Computed values

compound; space group; system; method; result
tetragonal Be3Fe; P-4m2; double counting: fixed, kelvin: 600; PBEsol+DMFT at 600 K with a fixed double counting, paramagnetic; "charge gap of the paramagnetic DMFT solution 0.0 eV; mass enhancement m*/m from DFT+DMFT 2.0; Sommerfeld parameter γ per f.u. in dynamical mean-field theory (DMFT) 15.5 mJ/(mol K²); largest PM-state long-lived site magnetic moment along one axis calculated with DMFT 0.8 μ_B; largest equal-time local moment along one axis in DMFT 1.85 μ_B"
orthorhombic FeBa4O5; Pmmm; double counting: following, kelvin: 600; PBEsol+DMFT at 600 K, paramagnetic; "charge gap of the paramagnetic DMFT solution 0.9 eV; largest PM-state long-lived site magnetic moment along one axis calculated with DMFT 3.8 μ_B; largest equal-time local moment along one axis in DMFT 3.86 μ_B"